MnRhCuSb (space group F-43m, no. 216); r2SCAN meta-GGA; volume of the conventional unit cell 244.3 Å³; number of formula units Z 4